Computed values

Mg2AlNbO6 (space group R3) / r2SCAN / net magnetic moment μ 0.00 Bohr magnetons per atom
lutetium bismuth molybdenum oxide Lu7BiMo4O24 (space group P2) / r2SCAN+U / net magnetic moment μ 0.00 Bohr magnetons per atom
lanthanum zirconium nitride La2Zr3N6 (space group C2/m) / HSE06 / net magnetic moment μ 0.00 Bohr magnetons per atom
intermetallic TiCu2Pd (space group P4/mmm) / HISS / net magnetic moment μ 0.48 Bohr magnetons per atom
manganese hafnium titanium oxide Mn2HfTiO6 (space group R3) / r2SCAN+U / net magnetic moment μ 0.00 Bohr magnetons per atom
PdPt2Au (space group C2/m) / r2SCAN / net magnetic moment μ 0.00 Bohr magnetons per atom
intermetallic Ru2Co (11-20) (space group P-6m2), t_film = 6.6 Å / r2SCAN+rVV10 / net magnetic moment μ 1.03 Bohr magnetons per atom
nickel rhodium platinum germanide NiRhPtGe (space group Fmmm) / r2SCAN / net magnetic moment μ 0.23 Bohr magnetons per atom
manganese palladium antimonide Mn2Pd3Sb (space group P-3m1) / r2SCAN / net magnetic moment μ 0.74 Bohr magnetons per atom
RaCr2Bi2 (space group I4/mmm), at 2 GPa / PBEsol / net magnetic moment μ 0.00 Bohr magnetons per atom
yttrium cobalt fluoride YCoF6 (space group R-3) / PBEsol+SOC / net magnetic moment μ 0.50 Bohr magnetons per atom
SrMnFeAs2 (space group I-4m2) / r2SCAN / net magnetic moment μ 0.00 Bohr magnetons per atom
cesium cadmium titanium oxide Cs2CdTiO4 (space group Pca2_1) / r2SCAN+U / net magnetic moment μ 0.00 Bohr magnetons per atom
NpPd2Au3 (space group Imm2) / r2SCAN / net magnetic moment μ 0.00 Bohr magnetons per atom
LaAg2O4 (space group C2/c) / r2SCAN / net magnetic moment μ 0.00 Bohr magnetons per atom
zinc platinum oxide Zn2PtO4 (space group Imma) / r2SCAN / net magnetic moment μ 0.00 Bohr magnetons per atom
francium sodium calcium fluoride Fr2NaCaF6 (space group Fm-3m) / r2SCAN / net magnetic moment μ 0.10 Bohr magnetons per atom
intermetallic Ta5Mn4Fe (110) (space group P4/mmm), t_film = 4.3 Å / HSE06 (remark: doubtful) / net magnetic moment μ 0.78 Bohr magnetons per atom
Ca3EuBi2O (space group I4mm) / r2SCAN+rVV10 / net magnetic moment μ 0.00 Bohr magnetons per atom
Zr2Co2NiCuIn2 (space group P-4m2) / r2SCAN / net magnetic moment μ 0.37 Bohr magnetons per atom
intermetallic Sr5Zn2Sn (space group I4/mcm) / r2SCAN / net magnetic moment μ 0.09 Bohr magnetons per atom
NdAsSe (space group Pnma) / r2SCAN (remark: 4f moments left out) / net magnetic moment μ 0.00 Bohr magnetons per atom
strontium molybdenum oxide Sr2MoO4 (space group Pbca) / r2SCAN+U / net magnetic moment μ 0.00 Bohr magnetons per atom
CrGeSbO6 (space group P42nm) / r2SCAN+U / net magnetic moment μ 0.00 Bohr magnetons per atom
SrP (space group P-62m) / LAK / net magnetic moment μ 0.00 Bohr magnetons per atom
pyrochlore scandium digermanate / r2SCAN / net magnetic moment μ 0.00 Bohr magnetons per atom
intermetallic TaCo5Cu2 (space group I4/mmm) / BEEF-vdW (remark: doubtful: the result may owe much to the strain of another method's geometry) / net magnetic moment μ 0.71 Bohr magnetons per atom
manganese iron silicide MnFe5Si4 (space group C2/m) / r2SCAN / net magnetic moment μ 0.00 Bohr magnetons per atom
Sr3B2N4 (space group Pm-3m) / r2SCAN+rVV10 / net magnetic moment μ 0.00 Bohr magnetons per atom
niobium molybdenum nitride NbMoN (space group I4_1md) / r2SCAN / net magnetic moment μ 0.00 Bohr magnetons per atom
nickel hafnium zirconium sulfide Ni2HfZrS6 (space group P-3m1) / r2SCAN+rVV10 (remark: the magnetic order is undecided) / net magnetic moment μ 0.13 Bohr magnetons per atom
TiMnSb (space group P4/nmm) / r2SCAN / net magnetic moment μ 0.00 Bohr magnetons per atom